Simulation summary

Task: estimate the HSE06 + SOC result for electrons in the conduction band of AlInZnO$_{4}$ (Cmcm).
Answer: thermopower S with 1e+18 carriers/cm³ at 600 K -426 μV K⁻¹, thermopower S with 1e+19 carriers/cm³ at 600 K -234 μV K⁻¹ and thermopower S with 1e+20 carriers/cm³ at 600 K -81 μV K⁻¹

Q: What does r²SCAN + SOC give for electrons in ZnGa2S4 (P-42m)?
A: The thermopower S with 1e+18 carriers/cm³ at 600 K is -410 μV K⁻¹, the thermopower S with 1e+19 carriers/cm³ at 600 K is -222 μV K⁻¹ and the thermopower S with 1e+20 carriers/cm³ at 600 K is -108 μV K⁻¹.

Task: estimate the HSE06 + SOC result for p-type carriers in ScYO$_{3}$ (P6$_{3}$cm).
Answer: thermopower S with 1e+18 carriers/cm³ at 600 K 764 μV K⁻¹, thermopower S with 1e+19 carriers/cm³ at 600 K 566 μV K⁻¹, thermopower S with 1e+20 carriers/cm³ at 600 K 370 μV K⁻¹ and thermopower S with 1e+21 carriers/cm³ at 600 K 187 μV K⁻¹

Task: estimate the HSE06 + SOC result for electrons in ZnBeSe2 (I-42d).
Answer: thermopower S with 1e+18 carriers/cm³ at 600 K -516 μV K⁻¹, thermopower S with 1e+19 carriers/cm³ at 600 K -322 μV K⁻¹, thermopower S with 1e+20 carriers/cm³ at 600 K -159 μV K⁻¹ and thermopower S with 1e+21 carriers/cm³ at 600 K -65 μV K⁻¹